Task: estimate the r2SCANh result for BrLuS [No. 63].
Answer: cell volume 387.8 Å³ and number of atoms in the cell 12

Q: What does non-SCC DFTB (tight binding) give for orthorhombic tridymite (O2Si) [No. 20]?
A: The cell volume is 333.7 Å³, the number of atoms in the cell is 24 and the volume per atom is 13.90 Å³.

Q: What does DFT-PBEsol give for rhombohedral BaO3Ti?
A: The cell volume (hexagonal axes) is 192.0 Å³ and the number of atoms in the cell is 15.

Task: estimate the DFT-r2SCAN result for Na2TiN2 [P-3m1].
Answer: cell volume 74.87 Å³, number of formula units Z 1 and volume per atom 14.97 Å³

Q: What does DFT-PBEsol give for yttrium indium gallium nitride (YInGaN3) [No. 4]?
A: The cell volume (Z = 2) is 174.5 Å³ and the volume per atom is 14.54 Å³.

Task: estimate the GFN1-xTB (tight binding) result for tin silicide (Sn3Si5) [No. 160].
Answer: cell volume (hexagonal axes) 618.4 Å³ and number of formula units Z 3

Task: estimate the r2SCAN-L result for indium aluminum nitride (In2AlN3) [No. 164].
Answer: cell volume 67.45 Å³ and number of atoms in the cell 6

Task: estimate the DFT-r2SCAN result for 2H-BaNiO3 [P63/mmc].
Answer: cell volume 132.1 Å³ and number of formula units Z 2